Calculated properties

Within r2SCAN+D3(BJ), ZrPtS3Se (P3m1) is found to have a volume of the unit cell (Z = 1) of 128.6 Å³ and a volume per atom of 21.43 Å³.
W17O47 (P2/m) was studied in r2SCAN+U+rVV10, where its volume of the unit cell equals 861.4 Å³ and its number of atoms in the cell equals 64.
Within PBE, Ta3Cr2Ga6 (Pmmn) is found to have a volume of the unit cell (22 atoms) of 337.7 Å³.
Within r²SCAN, ZnHfN2 (I-42d) is found to have a volume of the unit cell of 215.0 Å³, a number of atoms in the cell of 16 and a volume per atom of 13.44 Å³.
Al4Sb3P (P-43m) was studied in PBE, where its volume of the unit cell equals 220.9 Å³ and its number of formula units Z equals 1.
Within r2SCAN+U, MnGeO4 (Cmmm) is found to have a volume of the unit cell (12 atoms) of 111.6 Å³ and a volume per atom of 9.300 Å³.
Within PET-OMat-S (machine-learned potential), zinc-blende scandium(III) nitride is found to have a volume of the unit cell (8 atoms) of 117.3 Å³.
SrCdAlF7 (P21/c) was studied in r²SCAN, where its volume of the unit cell equals 499.6 Å³ and its number of atoms in the cell equals 40.
Within PBE, α′-Ag3In (Pm-3m) is found to have a volume of the unit cell of 75.98 Å³ and a number of atoms in the cell of 4.
Mn2Sn (P4/nmm) was studied in MS-B86bl (remark: doubtful), where its volume of the unit cell equals 103.7 Å³ and its number of formula units Z equals 2.
Within r²SCAN, Cu2InAlO4 (P-3m1) is found to have a volume of the unit cell of 94.00 Å³, a number of atoms in the cell of 8 and a volume per atom of 11.75 Å³.
Within r2SCAN+rVV10, CsNb8Si2Te8 (P4/m) is found to have a volume of the unit cell of 515.3 Å³, a number of atoms in the cell of 19 and a volume per atom of 27.12 Å³.
Within r²SCAN, MgHg2ZnSe4 (I-4) is found to have a volume of the unit cell of 429.4 Å³ and a number of formula units Z of 2.
Within PET-OMat-S (machine-learned potential), SnCd2Hg2Se5 (I-4m2) is found to have a volume of the unit cell (20 atoms) of 640.2 Å³.
Within PBEsol, NbRu2Al (Fm-3m) is found to have a volume of the unit cell (Z = 4) of 229.8 Å³ and a volume per atom of 14.36 Å³.
Within PET-OMat-S (machine-learned potential), Ga2Al2P3As (R3m) is found to have a volume of the unit cell (hexagonal axes) of 516.9 Å³ and a number of formula units Z of 3.
Within vdW-DF2, TaTi2N3 (P31m) is found to have a volume of the unit cell (Z = 2) of 159.6 Å³.
Within PBEsol, Cs2NaSbBr6 (Fm-3m) is found to have a volume of the unit cell of 1431 Å³ and a number of atoms in the cell of 40.
LiIrSe2 (P-3m1) was studied in LDA, where its volume of the unit cell equals 68.37 Å³ and its number of formula units Z equals 1.
Within r2SCAN+U, Mn3SnO8 (R-3m) is found to have a volume of the unit cell (hexagonal axes, Z = 3) of 428.0 Å³.
Within r²SCAN, Ag3Au3Ge10P12 (R3m) is found to have a volume of the unit cell (hexagonal axes, Z = 3) of 1656 Å³ and a volume per atom of 19.71 Å³.
Within r²SCAN, Mg4CrS5 (Cc) is found to have a volume of the unit cell of 693.2 Å³ and a number of atoms in the cell of 40.
Ta2CrC3 (P-3m1) was studied in r²SCAN, where its volume of the unit cell (Z = 1) equals 63.16 Å³.
Within PBE, YbAg4 (Pnma) is found to have a volume of the unit cell (Z = 4) of 418.4 Å³.
CaGeOsO5 (C2/c) was studied in r²SCAN, where its volume of the unit cell (32 atoms) equals 394.2 Å³.
CuIn2PS2 (I-4m2) was studied in PBE+D3(BJ), where its volume of the unit cell equals 275.2 Å³, its number of formula units Z equals 2 and its volume per atom equals 22.94 Å³.
Within r2SCAN+rVV10, C3H5ClCu2N4S (C2/c) is found to have a volume of the unit cell (Z = 8) of 1517 Å³ and a volume per atom of 11.85 Å³.
Within r²SCAN, PtCu6 (P-1) is found to have a volume of the unit cell (Z = 1) of 84.78 Å³.
Mg2Cd4Se3Te3 (P3m1) was studied in PET-OMAD-S (machine-learned potential), where its volume of the unit cell (Z = 1) equals 367.6 Å³ and its volume per atom equals 30.63 Å³.
Within r2SCAN+rVV10, Ba2HgAs2 (Pnnm) is found to have a volume of the unit cell (Z = 2) of 366.5 Å³ and a volume per atom of 36.65 Å³.
Within GFN1-xTB (tight binding), NbW2ReSe8 (Pmm2) (remark: doubtful: it relaxed to a cell whose proportions differ from the given one's by over 8%) is found to have a volume of the unit cell (Z = 1) of 218.5 Å³ and a volume per atom of 18.21 Å³.
MnNi3Te2Se2 (Cmm2) was studied in SevenNet-l3i5 (machine-learned potential), where its volume of the unit cell (Z = 2) equals 325.2 Å³.